Calculated properties

Y4MgRuCu2 (space group R-3m) | r2SCAN | imaginary part of the interband dielectric function at 0.5 eV 62 | imaginary part of the interband dielectric function at 0.75 eV 42 | imaginary part of the interband dielectric function at 1 eV 21 | imaginary part of the interband dielectric function at 1.25 eV 13 | imaginary part of the interband dielectric function at 1.5 eV 13 | imaginary part of the interband dielectric function at 2 eV 15
Ba4Au3Al (space group Pmm2) | r2SCAN | imaginary part of the interband dielectric function at 3 eV 5.6 | imaginary part of the interband dielectric function at 5 eV 5.7
La₂Pd₃AuSb₄ (space group P4̄m2) | r2SCAN | imaginary part of the interband dielectric function at 3 eV 11 | imaginary part of the interband dielectric function at 5 eV 8.0
NbBS (space group R3̄m) | r²SCAN+rVV10 | imaginary part of the interband dielectric function at 3 eV 12 | imaginary part of the interband dielectric function at 5 eV 14